{"formula": "SiP2ON4", "sg": "Pbam", "xc": "r2SCAN", "magnetic moment [μB/formula unit]": 0.00}
{"formula": "MoO3", "sg": "R3c", "xc": "r2SCAN", "net magnetic moment per formula unit [μB]": 0.00}